Simulation summary

crystal; symmetry; functional; result
Al3Zn3Ba; #11; r²SCAN; ρλ along the worst axis 35.8 ×10⁻¹⁶ Ω m²
ThCaB8; #65; r²SCAN; ρλ along the worst axis 35.0 ×10⁻¹⁶ Ω m²
Sn8Pd2Ni; #2; r²SCAN; ρλ along the worst axis 19.0 ×10⁻¹⁶ Ω m²
SrPd2CuGa4; R-3m; r²SCAN; ρλ along the worst axis 33.3 ×10⁻¹⁶ Ω m²
Pt5PdMg6; #65; r²SCAN; ρλ along the worst axis 15.9 ×10⁻¹⁶ Ω m²
In2Zn3Pt2; #194; r²SCAN; ρλ along the worst axis 13.4 ×10⁻¹⁶ Ω m²
Al3Ru4Cr; #123; r²SCAN; ρλ along the worst axis 66.9 ×10⁻¹⁶ Ω m²
ScTi2Co2; P4/mbm; r²SCAN; ρλ along the worst axis 25.9 ×10⁻¹⁶ Ω m²
Co2Fe; #123; r²SCAN; "ρλ along the worst axis 8.64 ×10⁻¹⁶ Ω m²; spin polarisation of the current 70 %"
Al2Zn3Ag4; #2; r²SCAN; ρλ along the worst axis 14.3 ×10⁻¹⁶ Ω m²
Ru2NiHf3; #123; r²SCAN; ρλ along the worst axis 23.1 ×10⁻¹⁶ Ω m²
InPtY; #189; r²SCAN; ρλ along the worst axis 22.6 ×10⁻¹⁶ Ω m²
Co4FeTi5; #123; r²SCAN; "ρλ along the worst axis 14.4 ×10⁻¹⁶ Ω m²; spin polarisation of the current 57 %"
Al8Cu6Mg; #148; r²SCAN; ρλ along the worst axis 16.3 ×10⁻¹⁶ Ω m²
HfNi4Al3; R-3m; r²SCAN; ρλ along the worst axis 11.5 ×10⁻¹⁶ Ω m²
Pt2RhGe4; #12; r²SCAN; ρλ along the worst axis 49.0 ×10⁻¹⁶ Ω m²
NiCo3As12; #148; r²SCAN; "ρλ along the worst axis 60.1 ×10⁻¹⁶ Ω m²; spin polarisation of the current 52 %"
Zn4IrRhGe2; #187; r²SCAN; ρλ along the worst axis 83.4 ×10⁻¹⁶ Ω m²
Sn4PdIrCa2; #38; r²SCAN; ρλ along the worst axis 23.6 ×10⁻¹⁶ Ω m²
Ti2Pd2GaAl; P-6m2; r²SCAN; ρλ along the worst axis 24.2 ×10⁻¹⁶ Ω m²
CuMg14Y; #187; r²SCAN; ρλ along the worst axis 40.8 ×10⁻¹⁶ Ω m²
ScIr4Ge2; P42/mnm; r²SCAN; ρλ along the worst axis 24.3 ×10⁻¹⁶ Ω m²
Ti2CoPt2CuZn2; P-4m2; r²SCAN; ρλ along the worst axis 15.1 ×10⁻¹⁶ Ω m²
SnZn4Ba2Si3; #115; r²SCAN; ρλ along the worst axis 230 ×10⁻¹⁶ Ω m²
Ti3Sc5N8; #166; r²SCAN; ρλ along the worst axis 12.5 ×10⁻¹⁶ Ω m²
Gd2ReB6; Pbam; r²SCAN; "ρλ along the worst axis 68.3 ×10⁻¹⁶ Ω m²; spin polarisation of the current 16 %"
MnPd6Sb; P4/mmm; r²SCAN; ρλ along the worst axis 19.3 ×10⁻¹⁶ Ω m²
PtLa2Ge2; #12; r²SCAN; ρλ along the worst axis 102 ×10⁻¹⁶ Ω m²
Bi4Au2Pd; #166; r²SCAN+rVV10; ρλ along the worst axis 14.1 ×10⁻¹⁶ Ω m²
Cu2CaSrSi2; #164; r²SCAN; ρλ along the worst axis 78.3 ×10⁻¹⁶ Ω m²
RhInGe; P-62m; r²SCAN; ρλ along the worst axis 20.0 ×10⁻¹⁶ Ω m²
GaZn4Ag3La2; #115; r²SCAN; ρλ along the worst axis 35.6 ×10⁻¹⁶ Ω m²